Computed values

MgSnCl6 (R-3) by WC => calculated energy gap 2.3 eV
Ca6Pd5Pt (Cmmm) by r²SCAN => bare Drude plasma energy 3.86 eV, lowest bulk plasmon energy 9.90 eV, plasmonic figure of merit −ε′/ε″ at 633 nm 1.3, αs (opaque sample) 31 %, light transmittance τv of a 10 nm layer 46 %, hyperbolic bandwidth 0.00 eV